First-principles data

| crystal | symmetry | case | theory | result | experimental value |
|---|---|---|---|---|---|
| α-MgH2 | P42/mnm | - | hybrid DFT (HSE06) | enthalpy of formation -0.22 eV atom⁻¹ | formation enthalpy -75.3 kJ/mol, or -0.26 eV/atom (rutile) |
| tetragonal yttrium dicarbide | - | uniaxial [001] strain of -3% | DFT (r2SCAN) | lowest zone-center optical phonon frequency (negative if imaginary) 314.8 cm-1 | - |